Y<sub>2</sub>Rh<sub>3</sub>Ge in P6<sub>3</sub>/mmc by DFT (r2SCAN) => lightness (L*) 81, CIELAB red-green coordinate a* -2, CIELAB yellow-blue coordinate b* 1, colour coordinate C* (CIELAB) 2
MgNbGe in P4/nmm by DFT (r2SCAN) => lightness (L*) 75, CIELAB red-green coordinate a* -3, CIELAB yellow-blue coordinate b* 1, colour coordinate C* (CIELAB) 3
K<sub>5</sub>(CN<sub>2</sub>)<sub>3</sub> in Im-3m by DFT (r2SCAN) => lightness (L*) 29, CIELAB red-green coordinate a* -1, CIELAB yellow-blue coordinate b* -4, colour coordinate C* (CIELAB) 4
Mg<sub>5</sub>PdIn<sub>4</sub> in P4/mmm by DFT (r2SCAN) => lightness (L*) 92, CIELAB red-green coordinate a* 0.00, CIELAB yellow-blue coordinate b* 1, colour coordinate C* (CIELAB) 1
La2Pt9Ga in Cmmm by DFT (r2SCAN) => lightness (L*) 83, CIELAB red-green coordinate a* 0.00, CIELAB yellow-blue coordinate b* 5, colour coordinate C* (CIELAB) 5
SrLaMg<sub>10</sub> in Pmmm by DFT (r2SCAN) => lightness (L*) 86, CIELAB red-green coordinate a* 1, CIELAB yellow-blue coordinate b* -2, colour coordinate C* (CIELAB) 3
BaIn<sub>6</sub>Bi<sub>2</sub> in P4/mmm by r2SCAN+rVV10 => lightness (L*) 89, CIELAB red-green coordinate a* 0.00, CIELAB yellow-blue coordinate b* 1, colour coordinate C* (CIELAB) 1
Y<sub>6</sub>PdAg<sub>5</sub> in Cmmm by DFT (r2SCAN) => lightness (L*) 71, CIELAB red-green coordinate a* 1, CIELAB yellow-blue coordinate b* 10, colour coordinate C* (CIELAB) 10
Sr2Zn5Sn3 in Ibam by DFT (r2SCAN) => lightness (L*) 80, CIELAB red-green coordinate a* -1, CIELAB yellow-blue coordinate b* 0.00, colour coordinate C* (CIELAB) 1
Ca4IrPd in C2/c by DFT (r2SCAN) => lightness (L*) 76, CIELAB red-green coordinate a* -2, CIELAB yellow-blue coordinate b* 9, colour coordinate C* (CIELAB) 9
Pt<sub>4</sub>AgZn<sub>5</sub> in P4/mmm by DFT (r2SCAN) => lightness (L*) 81, CIELAB red-green coordinate a* 0.00, CIELAB yellow-blue coordinate b* 10, colour coordinate C* (CIELAB) 10
Sc3As2P in P-3m1 by DFT (r2SCAN) => lightness (L*) 71, CIELAB red-green coordinate a* -1, CIELAB yellow-blue coordinate b* 2, colour coordinate C* (CIELAB) 2
NiAs-type TiSe in P6<sub>3</sub>/mmc by DFT (r2SCAN) => lightness (L*) 70, CIELAB red-green coordinate a* 2, CIELAB yellow-blue coordinate b* 9, colour coordinate C* (CIELAB) 9
La<sub>4</sub>SeS<sub>3</sub> in Cmmm by r2SCAN+rVV10 => lightness (L*) 62, CIELAB red-green coordinate a* 30, CIELAB yellow-blue coordinate b* 18, colour coordinate C* (CIELAB) 35
Sr<sub>2</sub>Au<sub>4</sub>Ga<sub>3</sub>Al in P-4m2 by DFT (r2SCAN) => lightness (L*) 87, CIELAB red-green coordinate a* -3, CIELAB yellow-blue coordinate b* 3, colour coordinate C* (CIELAB) 4
Sc<sub>2</sub>HfRh<sub>3</sub>Si<sub>3</sub> in Amm2 by DFT (r2SCAN) => lightness (L*) 74, CIELAB red-green coordinate a* 2, CIELAB yellow-blue coordinate b* -1, colour coordinate C* (CIELAB) 2
Sc3AgAl3Si2 in P-62m by DFT (r2SCAN) => lightness (L*) 78, CIELAB red-green coordinate a* 0.00, CIELAB yellow-blue coordinate b* -1, colour coordinate C* (CIELAB) 1
Ba2ScTaSe6 in No. 166 by r2SCAN+rVV10 => lightness (L*) 62, CIELAB red-green coordinate a* 2, CIELAB yellow-blue coordinate b* 11, colour coordinate C* (CIELAB) 11
HfCr<sub>4</sub>Al in F-43m by DFT (r2SCAN) => lightness (L*) 78, CIELAB red-green coordinate a* -1, CIELAB yellow-blue coordinate b* 1, colour coordinate C* (CIELAB) 1
Hg<sub>4</sub>TeSe<sub>2</sub>S in I-42m by r2SCAN+rVV10 => lightness (L*) 66, CIELAB red-green coordinate a* -3, CIELAB yellow-blue coordinate b* 4, colour coordinate C* (CIELAB) 5
Cu<sub>2</sub>MnSn in Fm-3m by DFT (r2SCAN) => lightness (L*) 80, CIELAB red-green coordinate a* 2, CIELAB yellow-blue coordinate b* 2, colour coordinate C* (CIELAB) 3
Dy<sub>3</sub>Ag<sub>4</sub>Sn<sub>4</sub> in Immm by DFT (r2SCAN) => lightness (L*) 75, CIELAB red-green coordinate a* 1, CIELAB yellow-blue coordinate b* -2, colour coordinate C* (CIELAB) 2
VRh<sub>4</sub>Pt in Cmmm by DFT (r2SCAN) => lightness (L*) 90, CIELAB red-green coordinate a* 1, CIELAB yellow-blue coordinate b* 1, colour coordinate C* (CIELAB) 1
Ca<sub>2</sub>AgZn<sub>3</sub> in Fmmm by DFT (r2SCAN) => lightness (L*) 86, CIELAB red-green coordinate a* 1, CIELAB yellow-blue coordinate b* -4, colour coordinate C* (CIELAB) 4